First-principles data

Cd8SeTe7 (Pmm2) by HSE06 hybrid DFT → effective mass of electrons 0.10 m_0